Simulation summary

cubic CoKRb2H6 [Fm-3m] / r2SCAN / unit cell volume: 584.2 Å³ / number of atoms in the cell: 40
orthorhombic Ga7MgSr2 [C222] / r2SCAN / unit cell volume: 427.9 Å³ / number of formula units Z: 2
hexagonal MoCrN2 [P6_3/mmc] / PBE (remark: doubtful) / unit cell volume: 72.78 Å³ / number of atoms in the cell: 8 / volume per atom: 9.098 Å³
K3Ce(PO4)2 [P21/m] / r2SCAN+U / unit cell volume (28 atoms): 406.0 Å³
orthorhombic WTaCaC [Cmcm] / r2SCAN / unit cell volume (64 atoms): 1245 Å³
monoclinic ordered Si1.5Ge0.5C3 [Cm] / r2SCAN / unit cell volume: 197.5 Å³ / number of atoms in the cell: 20
tetragonal GaNiPd [P4/nmm] / HSE06 / unit cell volume (Z = 2): 80.48 Å³
monoclinic NiCoFe2 [Cm] / SevenNet-0 (machine-learned potential) / unit cell volume (8 atoms): 88.14 Å³
triclinic BaBS3 [P1] / SevenNet-0 (machine-learned potential) / unit cell volume (10 atoms): 264.1 Å³ / volume per atom: 26.41 Å³
CdHgO2 [R-3m] / r2SCAN / unit cell volume (hexagonal axes, 12 atoms): 199.7 Å³
cubic Bi3Y4Sb [Pm-3m] / r2SCAN+rVV10 / unit cell volume (8 atoms): 246.0 Å³
MnScSb2 [P-3m1] / r2SCAN / unit cell volume (Z = 1): 95.00 Å³